Calculated properties

RuIrCu2 [P-3m1] by r2SCAN => magnetic moment 0.0 μB/atom
Br5ClCs2Ir [I4mm, tetragonal] by HSE12 => magnetic moment 0.1 μB/atom
As8CoOs3 [P2/m, monoclinic] by r2SCAN => magnetic moment 0.0 μB/atom
Fe5Ga [C2/m, monoclinic], spins ferromagnetic by r²SCAN+rVV10 => magnetic moment 2.1 μB/atom
Fe3PtRh12 [P4/mmm, tetragonal] by r2SCAN => magnetic moment 0.0 μB/atom
ScSi3Zr4 [I4/mcm, tetragonal] by r2SCAN => magnetic moment 0.4 μB/atom
ZrCo5NiGe6 [Cmm2] by PBEsol => magnetic moment 0.0 μB/atom
rock-salt ClLi by r²SCAN+rVV10 => magnetic moment 0.0 μB/atom
Mn2Pd3 [Cmcm] by r2SCAN => magnetic moment 0.0 μB/atom
Ti2Ir2PtZn [C2/m] by r2SCAN => magnetic moment 0.0 μB/atom
Au2IrO3 [Pm, monoclinic] by r2SCAN (remark: the magnetic order is undecided) => magnetic moment 0.0 μB/atom
Cs2HfLi2O4 [P4_2/mcm, tetragonal] by HSE06 => magnetic moment 0.0 μB/atom